Calculated properties

Calculations on Mg2PdNi [P4/mmm] with AM05 yield a cell volume (4 atoms) of 58.72 Å³ and a volume per atom of 14.68 Å³.
With GGA-PBEsol, we obtain for B₂Fe₂La₃N₃ [No. 139] a cell volume (Z = 2) of 275.5 Å³.
With vdW-DF3-opt2, we obtain for InSbO3 [R-3] a cell volume (hexagonal axes, 30 atoms) of 504.3 Å³.
With GGA-PBE, we obtain for PtRu₃ [No. 221] a cell volume of 56.72 Å³ and a number of formula units Z of 1.
With r²SCAN, we obtain for CSnTaTi [No. 186] a cell volume of 121.0 Å³ and a number of formula units Z of 2.
Calculations on Au₂Ga₂PtSn₂ [No. 12] with r²SCAN yield a cell volume (Z = 2) of 285.9 Å³ and a volume per atom of 20.42 Å³.
With r²SCAN, we obtain for Ta₄W [No. 166] a cell volume (hexagonal axes) of 263.2 Å³ and a number of atoms in the cell of 15.
With MACE-MPA-0 (machine-learned potential), we obtain for Ag₄InSe₈Y₃ [No. 12] a cell volume of 991.9 Å³ and a number of formula units Z of 2.
With EAM (force field), we obtain for Co₂MoTi₃ [No. 42] (remark: doubtful: it relaxed to a cell whose proportions differ from the given one's by over 8%) a cell volume of 364.5 Å³, a number of formula units Z of 4 and a volume per atom of 15.19 Å³.
Calculations on Bi₂ClO₄Y [No. 123] with r²SCAN yield a cell volume (Z = 1) of 133.8 Å³ and a volume per atom of 16.73 Å³.
With r²SCAN+rVV10, we obtain for AlRuY [No. 62] a cell volume of 225.1 Å³, a number of formula units Z of 4 and a volume per atom of 18.76 Å³.
Calculations on HgCd3In2As2S4 [Pmn21] with HSE06 yield a cell volume (24 atoms) of 637.4 Å³.
Calculations on S₃UZr [No. 62] with r²SCAN yield a cell volume (Z = 4) of 407.0 Å³.
Calculations on GeO₈Si₂Sn [No. 1] with PBE+D3(BJ) yield a cell volume of 177.5 Å³, a number of atoms in the cell of 12 and a volume per atom of 14.79 Å³.
With rev-vdW-DF2, we obtain for In₈S₃Se₃Te₂ [No. 8] a cell volume of 969.7 Å³ and a number of formula units Z of 2.
Calculations on α-NiS [P63/mmc] with r²SCAN+rVV10 yield a cell volume (Z = 2) of 52.10 Å³ and a volume per atom of 13.03 Å³.